At the r2SCAN+rVV10 level, the 237Np Mössbauer spectrum of Tl2MnNp2Se6 (C2/m) shows an isomer shift against NpAl2 (Np) of -1 mm/s. According to r2SCAN+rVV10, the Mössbauer hyperfine parameters of 237Np in monoclinic Tl$_{3}$NpSn$_{2}$Te$_{6}$ (thallium neptunium tin telluride) (C2/m) has an isomer shift against NpAl2 (Np) of 3 mm/s. According to r2SCAN+rVV10, the 237Np Mössbauer spectrum of NpSe3 (P21/m) has an isomer shift against NpAl2 (Np) of 5 mm/s. According to DFT (r2SCAN), the 237Np Mössbauer spectrum of SrCoNpO5 (C2/c) has an isomer shift against NpAl2 (Np) of -60 mm/s. At the r2SCAN+rVV10 level, the Mössbauer hyperfine parameters of 237Np in rhombohedral Cs$_{3}$LiNp$_{3}$Se$_{8}$ (cesium lithium neptunium selenide) (R$\bar{3}$m) shows an isomer shift against NpAl2 (Np) of 0.00 mm/s.